Calculated properties

crystal & space group & functional & result \\
\hline
orthorhombic Nb3Re2RuGe3 & Ima2 & r²SCAN & unit cell volume 564.8 Å³; number of formula units Z 4 \\
orthorhombic ReCoP & Pnma & PBE & unit cell volume 143.2 Å³; number of formula units Z 4 \\
monoclinic CoAsO4 & C2/m & r²SCAN+rVV10 & unit cell volume 122.1 Å³; number of formula units Z 2 \\
monoclinic Cu2SiTe3 & Cc & r²SCAN & unit cell volume 623.8 Å³; number of atoms in the cell 24 \\
α-ZrSi & Pnma & PBEsol & unit cell volume 138.5 Å³; number of atoms in the cell 8 \\
monoclinic CsSc5S8 & C2/m & PBEsol & unit cell volume 621.3 Å³; number of formula units Z 2 \\
triclinic AgFeClBr3 & P1 & PBEsol & unit cell volume (Z = 1) 178.8 Å³ \\
hexagonal Ti3C2Ge & P63/mmc & PBE & unit cell volume (Z = 2) 148.7 Å³ \\
monoclinic ordered SrGaAlTe0.5S3.5 & Cm & PET-OMAD-S (machine-learned potential) & unit cell volume 669.1 Å³; number of atoms in the cell 28 \\
orthorhombic FeSeO4 & Pmn21 & r²SCAN+U & unit cell volume (12 atoms) 146.4 Å³; volume per atom 12.20 Å³ \\
triclinic Sr3BeIn8I32 & P1 & optB86b-vdW & unit cell volume (Z = 1) 1943 Å³ \\
trigonal Al3PAsSb & P3m1 & PBEsol & unit cell volume (Z = 1) 143.8 Å³ \\
CsInP2 & C2221 & r²SCAN+rVV10 & unit cell volume 484.5 Å³; number of atoms in the cell 16 \\
ZnZrO3 & P21 & r²SCAN & unit cell volume (Z = 16) 938.4 Å³ \\
monoclinic BiFe2GaO6 & C2/c & r²SCAN+U & unit cell volume 550.4 Å³; number of formula units Z 4 \\
fcc In & - & CHGNet 0.3.0 (machine-learned potential) & unit cell volume 111.0 Å³; number of atoms in the cell 4 \\
cubic YLu3Ni16Cd4 & P-43m & PBEsol & unit cell volume (24 atoms) 326.6 Å³ \\
chlorothionite (K2Cu(SO4)Cl2) & - & r²SCAN+U & unit cell volume (40 atoms) 769.2 Å³ \\
monoclinic Cu7Sn2S8 & Pm & r²SCAN & unit cell volume 320.6 Å³; number of atoms in the cell 17 \\
tetragonal Nb3Co4Cu & I4/mmm & PBEsol & unit cell volume (Z = 2) 204.4 Å³ \\
C3H9ClSi & P21/m & HSE06+D3 & unit cell volume (Z = 2) 313.3 Å³ \\
tetragonal Na2CdSnTe4 & I-4 & r²SCAN+rVV10 & unit cell volume 592.6 Å³; number of atoms in the cell 16 \\
rhombohedral LuTlSe2 & R-3m & LDA & unit cell volume (hexagonal axes) 308.2 Å³; number of atoms in the cell 12 \\
HfTaZr & P4/nmm & PBEsol & unit cell volume 121.3 Å³; number of atoms in the cell 6 \\